Calculated properties

At the PET-OMat-S (machine-learned potential) level, SiC (silicon carbide) [R-3m, No. 166] shows a unit-cell volume (hexagonal axes, 12 atoms) of 133.4 Å³.
According to DFT (r2SCAN), BaGa2GeTe5 [P-1] has a unit-cell volume (Z = 8) of 2587 Å³.
At the DFT (r2SCAN) level, the Y-Co-Zn compound YCoZn4 [Pmma, No. 51] shows a unit-cell volume (12 atoms) of 194.6 Å³.
At the DFT-PBEsol level, Zr5TeS3 [Cm, No. 8] shows a unit-cell volume (Z = 2) of 375.1 Å³.
According to DFT-PBEsol, the Nb-Mo compound Nb3Mo13 [Amm2, No. 38] has a unit-cell volume of 501.9 Å³, a number of atoms in the cell of 32 and a volume per atom of 15.69 Å³.
At the DFT-PBEsol level, hafnium tungsten carbide (HfW4C5) [R-3m, No. 166] shows a unit-cell volume (hexagonal axes, 30 atoms) of 317.4 Å³.
According to DFT (r2SCAN), Sc5Co4Cu [P4/mmm] has a unit-cell volume (Z = 1) of 153.1 Å³.
At the MACE-MPA-0 (machine-learned potential) level, ordered GaAs0.6Sb0.4 [R3m, No. 160] shows a unit-cell volume (hexagonal axes) of 784.4 Å³ and a number of atoms in the cell of 30.
According to vdW-DF-cx, the Y-Zr-Nb-Zn compound Y4ZrNbZn6 [C2/m, No. 12] has a unit-cell volume (Z = 2) of 472.8 Å³.
At the DFT (r2SCAN) level, Ta2Os4IrGeB2 [P4/mbm, No. 127] shows a unit-cell volume of 259.8 Å³ and a number of atoms in the cell of 20.
According to SevenNet-l3i5 (machine-learned potential), SrCaO2 [R-3m] has a unit-cell volume (hexagonal axes) of 190.5 Å³ and a number of formula units Z of 3.
According to DFT-PBEsol, CrNi5 [Cmmm] has a unit-cell volume of 125.6 Å³ and a number of formula units Z of 2.